{"formula": "Y2OSeF2", "sg": "R-3m", "xc": "PET-OMat-S (machine-learned potential)", "cell volume (hexagonal axes) [Å³]": 571.8, "number of formula units Z": 6}
{"formula": "KCoSe2", "sg": "I-42d", "xc": "r2SCAN+rVV10", "cell volume [Å³]": 394.7, "number of atoms in the cell": 16}